crystal  case  functional  remark  average lattice thermal conductivity at 400 K from the Boltzmann transport equation (PBEsol) [W/mK]  phonon thermal conductivity κph in the direction where it is lowest, from the Boltzmann equation with the PBEsol functional at 400 K [W/mK]  κL,max/κL,min at 400 K from the PBEsol phonon BTE
hexagonal GdInO3  temperature: 400  Boltzmann equation in PBEsol  without scattering by spins  8.31  7.97  1.13